Simulation summary

Compound & Symmetry & Functional & Remark & Result \\
\hline
double perovskite Ba2ScSbO6 & - & r2SCAN+D3(BJ) & - & volume of the conventional unit cell (40 atoms) 550.3 Å³; volume per atom 13.76 Å³ \\
In2TiMoO8 & P2 & r2SCANh & - & unit cell volume 138.4 Å³; number of formula units Z 1 \\
Cs2BaCdAs2 & Pccm & PBEsol & - & unit cell volume 436.9 Å³; number of atoms in the cell 12 \\
LiCoP2O7 & P21/c & r2SCAN+U & - & unit-cell volume (44 atoms) 496.8 Å³ \\
selenium & Pm-3m & PBE+D3 & - & conventional cell volume (1 atom) 22.31 Å³; volume per atom 22.31 Å³ \\
PdMn3B2 & Fmm2 & PBEsol & - & volume of the conventional unit cell 228.7 Å³; number of atoms in the cell 24 \\
Cs2NaCuCl4 & Fddd & PBE & - & unit cell volume (Z = 8) 2168 Å³; volume per atom 33.87 Å³ \\
Ag3Cu2 & C2/m & r2SCAN & - & unit cell volume 150.2 Å³; number of atoms in the cell 10 \\
In6P4SbAs & C2 & PET-MAD-S 1.6+D3(BJ) (machine-learned potential) & - & unit-cell volume (24 atoms) 651.1 Å³ \\
Fe2ZnAl3 & I4122 & r2SCAN & - & conventional cell volume (Z = 4) 373.9 Å³ \\
Mg3ZnO4 & P4/mmm & PBEsol & - & conventional cell volume 75.68 Å³; number of formula units Z 1; volume per atom 9.459 Å³ \\
manganese bismuth telluride & R-3m & r2SCAN+D3 & D3 may have made this false & unit cell volume (hexagonal axes, Z = 3) 669.9 Å³ \\
LuGa11Al4P16 & I-42m & r2SCANh & - & unit cell volume 1329 Å³; number of formula units Z 2 \\
Hf3Rh4Pt & P4/mmm & MACE-MPA-0 (machine-learned potential) & - & volume of the conventional unit cell (Z = 1) 132.1 Å³ \\
Pt4Ni2Ge2Si & Amm2 & PET-OMat-S (machine-learned potential) & - & cell volume (18 atoms) 261.1 Å³; volume per atom 14.51 Å³ \\
Cd4HgO5 & C2/m & PBEsol & - & volume of the conventional unit cell 263.0 Å³; number of formula units Z 2 \\
Cd3BeSe4 & R3m & PBEsol & - & volume of the unit cell (hexagonal axes, 24 atoms) 605.2 Å³ \\
Tl2SbBi & I-42d & r2SCAN & - & conventional cell volume 629.0 Å³; number of formula units Z 4 \\
CuZn3O4 & P3m1 & PBEsol & - & unit cell volume 93.55 Å³; number of atoms in the cell 8; volume per atom 11.69 Å³ \\
Y3VO6 & R3 & r2SCAN & - & unit cell volume (hexagonal axes, Z = 3) 396.1 Å³; volume per atom 13.20 Å³ \\
Lu2Te3 & Fddd & r2SCAN+rVV10 & - & conventional cell volume 2601 Å³; number of atoms in the cell 80; volume per atom 32.51 Å³ \\
Rb4AuI2Cl & P2/m & PBEsol & - & cell volume V 343.0 Å³; number of formula units Z 1 \\
TaNbFe4In2 & R-3m & PET-OMAD-S (machine-learned potential) & - & unit cell volume (hexagonal axes) 332.4 Å³; number of atoms in the cell 24; volume per atom 13.85 Å³ \\
InGaSe2 & Cm & PET-OMat-S+D3(BJ) (machine-learned potential) & - & cell volume V (16 atoms) 433.2 Å³; volume per atom 27.08 Å³ \\
MgNiAs & F-43m & PBEsol & - & cell volume V 187.3 Å³; number of atoms in the cell 12 \\
Al7P2AsSb4 & R3m & PBEsol & - & unit cell volume (hexagonal axes, Z = 3) 1075 Å³; volume per atom 25.59 Å³ \\
Ba2LaTaO6 & R-3 & PBEsol & - & cell volume V (hexagonal axes) 479.9 Å³; number of atoms in the cell 30 \\
WAl5 & P6322 & MACE-MPA-0 (machine-learned potential) & - & unit-cell volume 181.3 Å³; number of atoms in the cell 12; volume per atom 15.11 Å³ \\
B11 ZrAg & - & BLYP & - & unit-cell volume 85.16 Å³; number of atoms in the cell 4 \\
C2H4O2N2 & P21/c & r2SCAN+rVV10 & - & cell volume V 349.2 Å³; number of atoms in the cell 40 \\
Mg2Ta2O7 & P-1 & PBEsol & - & conventional cell volume 138.5 Å³; number of formula units Z 1; volume per atom 12.59 Å³ \\
Ca2Ag & I4/mmm & PBEsol & - & volume of the unit cell (6 atoms) 176.4 Å³ \\